Computed values

[r²SCAN+U+rVV10] manganese tin chloride (Mn3SnCl8) (R-3m): net moment = 0.00 μB/formula unit
[r²SCAN+rVV10] rubidium potassium thallium chloride (Rb4K6Tl5Cl15) (Immm): net moment = 0.00 μB/formula unit
[r2SCAN] nickelous bromide (R-3m) (remark: other calculations of this phase find no net moment): net moment = 2.00 μB/formula unit
[r2SCAN] cadmium manganese tin oxide (CdMnSn2O7) (Cmcm): net moment = 0.00 μB/formula unit
[HSEsol] lanthanum nickel zirconium oxide (La2NiZrO6) (R-3) (remark: not the ground state): net moment = 2.0 μB/formula unit
[r2SCAN] niobium monophosphide (Fm-3m): net moment = 0.00 μB/formula unit
[r2SCAN] silver scandium zirconium telluride (AgScZr2Te6) (P-31m): net moment = 0.00 μB/formula unit
[HSEsol] CuFeSbAsO6 (R3) (remark: another spin order may be lower): net moment = 3.0 μB/formula unit
[PBE+U] Al2VO4F (P3_2) (remark: another spin order may be lower): net moment = 2.0 μB/formula unit
[PBE0] strontium samarium zirconium fluoride (Sr2Sm2Zr3F22) (C2/m) (remark: 4f moments left out): net moment = 0.00 μB/formula unit
[PBEsol] manganese gallium tin silicide (Mn2Ga2Sn3Si2) (I4/mmm): net moment = 0.00 μB/formula unit
[r2SCAN] RbB5C (I4/mmm): net moment = 0.00 μB/formula unit
[r2SCAN] Y-Fe-Sn compound Y3Fe2Sn4 (P-1): net moment = 0.00 μB/formula unit